Simulation summary

| compound | space group | system | lab value | functional | remark | result |
|---|---|---|---|---|---|---|
| alpha-distrontium diphosphate | - | valence-band holes | - | HSE06 + SOC | - | Seebeck coefficient at 600 K (doping 1e+18 per cm³) 721 μV/K; Seebeck coefficient at 600 K (doping 1e+19 per cm³) 522 μV/K; Seebeck coefficient at 600 K (doping 1e+20 per cm³) 324 μV/K; Seebeck coefficient at 600 K (doping 1e+21 per cm³) 132 μV/K |
| rhombohedral Cs<sub>4</sub>KCuSb<sub>2</sub> | R-3m, rhombohedral | - | - | r²SCAN+rVV10 | - | field gradient Vzz (K) -0.072 ×10²¹ V/m²; field gradient's asymmetry (K) 0.00; quadrupole coupling size (K) 0.105 MHz; highest NQR line (K) 0.053 MHz; field gradient Vzz (Cu) -8.52 ×10²¹ V/m²; field gradient's asymmetry (Cu) 0.00 |
| HfSiO<sub>4</sub> with a largely disordered ScZn overlayer, with 4.5 interfacial O atoms per nm² | - | - | - | r²SCAN with HSE06 band edges | a learned potential made the glass; doubtful | hole barrier 4.808 eV |
| rock-salt indium mononitride | Fm-3m, cubic | +3% [110] uniaxial strain, lateral dimensions fixed | - | GFN1-xTB (tight binding) | - | lowest optical phonon at the zone centre (negative if imaginary) 224.3 cm⁻¹ |
| interface between Sm and ZnTe(001) | - | - | - | r²SCAN with HSE06 band edges | this method failed a lab check: a barrier's change between two contacts on one III–V crystal; this method failed a lab check: a barrier's change between two nitrides or other such compounds on Si or Ge; 4f levels left out | electron barrier 0.770 eV; hole barrier 1.19 eV |
| Nb<sub>3</sub>WMo<sub>2</sub> | - | thin film exposing the (010) face, t<sub>film</sub> ≈ 8 Å, surface ∥ parent {100}_tet, Re replacing the outermost Mo | - | SOGGA | - | work function 3.93 eV |
| CeMnH5 | Cmcm | - | - | DFT-r2SCAN | - | wavelength (dip in reflectance) 690 nm; reflectance (dip in reflectance) 19 % |
| KCdSbBrCl5 | P1 | - | - | DFT-r2SCAN | - | mean electronic relative permittivity 3.179; long-wavelength refractive index (mean over directions) 1.783 |
| β-Li3TaO4 | C2/c | Ti on Ta's site, in the growth that favours it most | - | r²SCAN with HSE06 band edges | further charges may be stable | formation energy with Fermi level in mid gap -0.41 eV |
| Cs6Cr2O7 | P21/c | - | - | r²SCAN+U | - | highest phonon frequency 792 cm-1; highest longitudinal phonon frequency at gamma 792 cm-1; mean phonon frequency 228 cm-1; Debye temperature of the mean phonon frequency 438 K; widest phonon gap 260 cm-1; zero point energy 42.4 meV/atom |
| orthorhombic ordered Ba<sub>0.5</sub>Sr<sub>0.5</sub>AuGaSn<sub>2</sub> | Amm2, orthorhombic | - | - | PET-OMat-S (machine-learned potential) | - | lowest optical phonon at the zone centre (negative if imaginary) 39.60 cm⁻¹ |
| SrAg8Al4 | I4/mmm | - | - | DFT-r2SCAN | - | states at the Fermi level 0.28 per eV per atom |
| amorphous Ni<sub>50</sub>W<sub>15</sub>B<sub>35</sub> alloy (at.%) | - | - | - | DFT-r2SCAN | a learned potential made the glass | density 10.4 g/cm³ |
| triclinic ordered In<sub>0.5</sub>Al<sub>1.5</sub>BAs<sub>3</sub> | P1, triclinic | mercury atom occupying a boron lattice site (Hg<sub>B</sub>) (site 1 of 2), 1/4 substitution | - | DFT-PBEsol | doubtful: a reported test of magnetic order or of stability may not show what is said of it | substitution energy -0.88 eV |
| cubic YPd<sub>2</sub>Bi | Fm-3m, cubic | - | - | DFT-r2SCAN | - | permittivity at 633 nm (ε1) -12; permittivity at 633 nm (ε2) 17 |
| tetragonal CaNi<sub>4</sub>P<sub>3</sub> | P4/mmm, tetragonal | - | - | DFT-r2SCAN | - | colour CIELAB (L*) 70; colour CIELAB (a*) -3; colour CIELAB (b*) 2; colour CIELAB (C*) 4 |
| RuSi | Pnma | - | - | HISS | - | volume 13.1 Å³/atom |
| tetragonal CsGe | I4<sub>1</sub>/acd, tetragonal | - | CsGe (cubic, P-43n): density = 4.28 g/cm³ | DFT-r2SCAN | - | energy above hull 12 meV/atom; cohesive energy 2.59 eV/atom; density 4.37 g/cm³ |
| orthorhombic Hf<sub>2</sub>Zr<sub>6</sub>Ta<sub>2</sub>O<sub>21</sub> | Ima2, orthorhombic | - | - | DFT-HSE06 | - | calculated least direct gap 4.34 eV |
| rhombohedral LaPdAgZn | R3m, rhombohedral | - | - | DFT-r2SCAN | - | formation energy -0.51 eV/atom |
| hexagonal SrP | P-62m, hexagonal | - | - | r²SCAN+rVV10 shifted to the HSE06 gap | - | calculated onset above band gap 0.75 eV; onset of direct absorption at 10 per μm 2.34 eV; direct absorption at 589 nm 2.6 per μm; efficiency of an ideal solar cell 0.5 μm thick by direct absorption 12.6 % |
| rhombohedral ZnSnF<sub>6</sub>(01-12)/trigonal Si<sub>3</sub>N<sub>4</sub>(10-10) | - | - | - | r²SCAN+rVV10 with HSE06 band edges | - | valence offset (film less substrate) -2.34 eV; conduction offset (film less substrate) -2.16 eV |
| Cs2TlCl5 | I4mm | - | - | DFT-r2SCAN | - | formation energy -1.62 eV/atom |
| BaTi4O9 | Pmmn | N on O's site, site 4e at 0.25 0.6 0.94 | - | r²SCAN with HSE06 band edges | - | zero phonon line (electron capture at charge 0) 2.51 eV; relaxation energy (electron capture at charge 0) 1.21 eV; mean phonon energy (electron capture at charge 0) 66 meV; lower bound on the Huang Rhys factor (electron capture at charge 0) 18.5; classical barrier to nonradiative capture (electron capture at charge 0) 0.35 eV; emission peak if radiative (electron capture at charge 0) 1.30 eV |